Computed values

| Crystal | Space group | System | expt. | Method | Remark | ΔHf [eV atom⁻¹] |
|---|---|---|---|---|---|---|
| CaNiSb | P-6m2 | no spin | - | r2SCAN | - | -0.70 |
| elpasolite CLLB | - | - | - | r2SCAN+rVV10 | - | -2.11 |
| Co2Mn0.25V0.75Al | Fm-3m | substitutionally disordered alloy | - | r2SCAN | - | -0.43 |
| PaPd2Na2S4 | C2/m | - | - | r2SCAN | - | -1.25 |
| In2AuPd | P-3m1 | - | - | HSE06 | doubtful: it includes the strain energy of another functional's geometry | -0.44 |
| SiO2 (silica) | Pmmn | - | SiO2 (α quartz, P3121): formation enthalpy -911 kJ/mol (298.15 K) | r2SCAN | - | -3.00 |
| K2CuVSe2S2 | P-1 | - | - | r2SCAN | - | -1.13 |
| La3NTe3 | C2/m | - | - | r2SCAN+rVV10 | - | -1.88 |
| Mo3Nb4Ta | P4/mmm | - | - | r2SCAN | - | -0.10 |
| Li2ZnGeTe4 | I-4 | - | - | r2SCAN+SOC | - | -0.61 |
| Zn2MgSr6 | Immm | - | - | r2SCAN | - | -0.09 |
| AlFeNb | Imma | - | - | r2SCAN | - | -0.31 |
| PuNp2Tl3S6 | C2/m | - | - | r2SCAN+rVV10 | - | -1.50 |
| Ru3WTi2Ta2 | P4mm | - | - | SevenNet-0 (machine-learned potential) | - | -0.49 |
| La3Co2Si2 | Pbcm | - | - | r2SCAN | - | -0.47 |
| Os2ReVTi8B12 | P2/m | - | - | PBEsol | - | -0.96 |